DFT results

AgTi$_2$ (I4/mmm); DFT (r2SCAN); electronic density of states near the Fermi level (within about 0.2 eV) 0.591 states/eV per atom; Fermi-surface average of v$_F$ 3.685 10⁵ m/s
AlCu$_2$Ni (I$\bar{4}$m2), (100) slab, thickness t = 9.1 Å; MS-PBEl; electronic density of states near the Fermi level (within about 0.2 eV) 0.457 states/eV per atom
PtRuO$_4$ (Cmmm), -1.2% equibiaxial strain in (001); DFT (r2SCAN); electronic density of states near the Fermi level (within about 0.2 eV) 0.598 states/eV per atom; energy difference ΔE with respect to the unstrained lattice 4.195 meV/atom; mean in-plane stress (negative in compression) -5.350 GPa
CuPd$_2$Hf, slab cut parallel to the (100) plane, approximately 8 Å in thickness, {110}-oriented in the parent tetragonal frame, nickel in place of the outermost copper; DFT-PBEsol; electronic density of states near the Fermi level (within about 0.2 eV) 0.772 states/eV per atom